Computed values

With r²SCAN shifted to the HSE06 gap+SOC, we obtain for Na₃AcO₃ (space group Pm3̄m, no. 221) a RI (long-wavelength limit) of 1.80, an electronic dielectric constant of 3.24, an index of refraction at 589 nm of 1.83, a photon energy at which the direct absorption coefficient reaches 1 μm⁻¹ of 1.39 eV, a theoretical absorption onset relative to the band gap of 0.06 eV and a photon energy at which the direct absorption coefficient reaches 10 μm⁻¹ of 3.74 eV.
With r²SCAN+U shifted to the HSE06 gap, we obtain for Na₂FeGeF₆ (space group P1, no. 1) a RI (long-wavelength limit) of 1.60, an electronic dielectric constant of 2.55, an index of refraction at 589 nm of 1.63, a double refraction at long wavelengths of 0.007, an optical anisotropy Δn (589 nm) of 0.010 and an Abbe number of 28.
With r²SCAN+rVV10 shifted to the HSE06 gap, we obtain for C₁₀H₁₀Br₂Cl₄N₂O₂U (space group C2/m, no. 12) a RI (long-wavelength limit) of 1.76, an electronic dielectric constant of 3.10, an index of refraction at 589 nm of 1.80, a double refraction at long wavelengths of 0.291, an optical anisotropy Δn (589 nm) of 0.309 and an Abbe number of 29.
With r²SCAN shifted to the HSE06 gap, we obtain for NaLi₂YAs₂ (space group P3̄m1, no. 164) a RI (long-wavelength limit) of 3.05, an electronic dielectric constant of 9.33, an index of refraction at 589 nm of 4.04, a double refraction at long wavelengths of 0.047, an optical anisotropy Δn (589 nm) of 0.554 and a photon energy at which the direct absorption coefficient reaches 1 μm⁻¹ of 2.00 eV.